{"compound": "CuCdF5", "space_group": "C2/m, No. 12", "method": "DFT (PBEsol)", "mean bond length between the Cd site and its 6 nearest neighbours [Å]": 2.240}